Simulation summary

AgCuIn2Te4 (I-42m) by r2SCAN+rVV10 -> one-dimensional r.m.s. amplitude of vibration of silver atoms at 0 K 0.053 angstrom, one-dimensional r.m.s. amplitude of vibration of copper atoms at 0 K 0.054 angstrom, one-dimensional r.m.s. amplitude of vibration of indium atoms at 0 K 0.044 angstrom, one-dimensional r.m.s. amplitude of vibration of tellurium atoms at 0 K 0.041 angstrom
BaZn3Sn4O12 (Im-3) by r2SCAN -> one-dimensional r.m.s. amplitude of vibration of barium atoms at 0 K 0.031 angstrom, one-dimensional r.m.s. amplitude of vibration of zinc atoms at 0 K 0.047 angstrom, one-dimensional r.m.s. amplitude of vibration of tin atoms at 0 K 0.029 angstrom, one-dimensional r.m.s. amplitude of vibration of oxygen atoms at 0 K 0.055 angstrom
VSbO4 (I4_1md) by r2SCAN -> one-dimensional r.m.s. amplitude of vibration of vanadium atoms at 0 K 0.036 angstrom, one-dimensional r.m.s. amplitude of vibration of antimony atoms at 0 K 0.028 angstrom, one-dimensional r.m.s. amplitude of vibration of oxygen atoms at 0 K 0.052 angstrom
Ca3Mg2Cu2Sb4 (P-3m1) by r2SCAN+rVV10 -> one-dimensional r.m.s. amplitude of vibration of calcium atoms at 0 K 0.055 angstrom, one-dimensional r.m.s. amplitude of vibration of magnesium atoms at 0 K 0.059 angstrom, one-dimensional r.m.s. amplitude of vibration of copper atoms at 0 K 0.052 angstrom, one-dimensional r.m.s. amplitude of vibration of antimony atoms at 0 K 0.039 angstrom
Ca3Ga5 (Cmcm) by r2SCAN -> one-dimensional r.m.s. amplitude of vibration of calcium atoms at 0 K 0.053 angstrom, one-dimensional r.m.s. amplitude of vibration of gallium atoms at 0 K 0.045 angstrom
Rh2Si (Pnma) by r2SCAN -> one-dimensional r.m.s. amplitude of vibration of rhodium atoms at 0 K 0.034 angstrom, one-dimensional r.m.s. amplitude of vibration of silicon atoms at 0 K 0.048 angstrom
KEuMo2O8 (P-1) by r2SCAN -> one-dimensional r.m.s. amplitude of vibration of potassium atoms at 0 K 0.060 angstrom, one-dimensional r.m.s. amplitude of vibration of europium atoms at 0 K 0.033 angstrom, one-dimensional r.m.s. amplitude of vibration of molybdenum atoms at 0 K 0.037 angstrom, one-dimensional r.m.s. amplitude of vibration of oxygen atoms at 0 K 0.063 angstrom
Bi2FeO(SeO3)2Cl3 (P21/m) by r2SCAN+U+rVV10 -> one-dimensional r.m.s. amplitude of vibration of bismuth atoms at 0 K 0.036 angstrom, one-dimensional r.m.s. amplitude of vibration of iron atoms at 0 K 0.041 angstrom, one-dimensional r.m.s. amplitude of vibration of selenium atoms at 0 K 0.038 angstrom, one-dimensional r.m.s. amplitude of vibration of chlorine atoms at 0 K 0.061 angstrom, one-dimensional r.m.s. amplitude of vibration of oxygen atoms at 0 K 0.060 angstrom